First-principles data

K at the Ga site of silica chabazite containing 0 Ge by PBE-D4 → −ΔE_ads(N₂) 28.9 kJ mol⁻¹, −ΔE_ads(CO₂) 45.7 kJ mol⁻¹, pore-limiting diameter (PLD) 3.5 angstrom